Computed values

According to r²SCAN, CaCu₂Zn₂ (I4/mmm, No. 139) has an elastic tensor component C11 of 95.8 GPa, an elastic tensor component C12 of 51.2 GPa, an elastic tensor component C13 of 69.8 GPa, an elastic tensor component C33 of 98.6 GPa, an elastic tensor component C44 of 32.0 GPa and an elastic tensor component C66 of 20.3 GPa. At the r²SCAN level, Zr2IrIn (P4/mmm) shows an orbital-resolved DOS at EF for Zr 4d (eV⁻¹ per Zr atom) of 0.80, an orbital-resolved DOS at EF for Ir 5d (eV⁻¹ per Ir atom) of 0.26, an orbital-resolved DOS at EF for In 5s (eV⁻¹ per In atom) of 0.017 and an orbital-resolved DOS at EF for In 5p (eV⁻¹ per In atom) of 0.17. At the r²SCAN level, AgP₂PdSr₂ (P6̄m2, No. 187) shows an intensity reflection coefficient at 450 nm of 38 %, an intensity reflection coefficient at 550 nm of 31 %, an intensity reflection coefficient at 633 nm of 25 % and an intensity reflection coefficient at 650 nm of 24 %. According to r2SCAN+rVV10, C₁₇H₁₅BF₂N₂O₂ (P1̄, No. 2) has an electron effective mass of 24.00 m_e. At the r2SCAN with HSE06 band edges level, V_F in Be₃F₉RbZn (P6̄c2, No. 188) (site 12l at 0.08 0.42 0.12, in the growth that favours it most) shows a formation energy for EF in the middle of the band gap of 0.72 eV. At the r2SCAN+rVV10 level, Ag₂AuBr₈Cs (P1̄, No. 2) shows a number of 5p electrons per cesium atom in filled states of 6.0, a Cs 5p-band center vs. VBM (occupied states) of -7.40 eV, a number of 4d electrons per silver atom in filled states of 9.9, an Ag 4d-band center vs. VBM (occupied states) of -2.41 eV, a number of 5d electrons per gold atom in filled states of 9.2 and an Au 5d-band center vs. VBM (occupied states) of -4.49 eV. According to r2SCAN+rVV10, the Al(110)/monolayer ZrS₂ junction has an unrelaxed work of separation W_sep of 0.942 J/m2, an interfacial spacing of 2.325 Å, a contact work function of 4.045 eV and an E_vac(with sheet) − E_vac(without sheet) of 1.173 eV. According to r²SCAN, Al₂Cr₂FeMn (P4mm, No. 99) has an orbital-resolved DOS at EF for Cr 3d (eV⁻¹ per Cr atom) of 0.47, an orbital-resolved DOS at EF for Mn 3d (eV⁻¹ per Mn atom) of 0.37, an orbital-resolved DOS at EF for Fe 3d (eV⁻¹ per Fe atom) of 0.76 and an orbital-resolved DOS at EF for Al 3p (eV⁻¹ per Al atom) of 0.11.